Computed values

Crystal & Symmetry & Theory & Result \\
\hline
WRu$_{8}$ & I4/mmm & r2SCAN meta-GGA & cell volume 248.7 Å³; number of atoms in the cell 18 \\
BeAlAsTe & Pca21 & r2SCAN+rVV10 & cell volume 361.1 Å³; number of formula units Z 4; volume per atom 22.57 Å³ \\
Mg$_{2}$SnS$_{3}$ & P-3m1 & r2SCAN meta-GGA & cell volume 120.3 Å³; number of formula units Z 1 \\
LaYBiAs & R3m & r2SCAN+rVV10 & cell volume (hexagonal axes, 12 atoms) 361.1 Å³ \\